{"compound": "Ba2PPd5", "space_group": "I4mm, No. 107", "method": "r²SCAN", "ε_1 at 633 nm": 2.9, "ε″(633 nm)": 17}
{"compound": "CuSSe", "space_group": "P2/m, No. 10", "method": "r²SCAN", "ε_1 at 633 nm": 1.3, "ε″(633 nm)": 2.8}